When Nb₂CoCu (Pm) is calculated with PBE, the unit-cell volume is 58.41 Å³ and the number of atoms in the cell is 4.

We ran r2SCAN+rVV10 on Sr₂CdAs₂ (Cmc2₁) and found that its unit-cell volume (20 atoms) is 570.2 Å³.

We ran MACE-MPA-0 (machine-learned potential) on ilmenite-type cobalt(II) titanate (remark: not the ground state) and found that its unit-cell volume (hexagonal axes, Z = 6) is 319.5 Å³ and its volume per atom is 10.65 Å³.

When YSc₂InN₄ (C2/m) is calculated with PBEsol, the unit-cell volume (Z = 2) is 197.1 Å³.

When PN2F5 (P1) is calculated with BEEF-vdW (remark: doubtful), the unit-cell volume (8 atoms) is 132.4 Å³.

We ran PBEsol on AuNCO (Cmcm) (remark: doubtful: two programs disagree under PBEsol) and found that its unit-cell volume is 266.1 Å³ and its number of atoms in the cell is 16.

We ran r2SCAN on Ba₃Mg₂Sn₉ (Immm) and found that its unit-cell volume (Z = 2) is 880.3 Å³.

When Sr₅CaSnGeO₂ (Amm2) is calculated with r2SCAN, the unit-cell volume is 513.8 Å³, the number of formula units Z is 2 and the volume per atom is 25.69 Å³.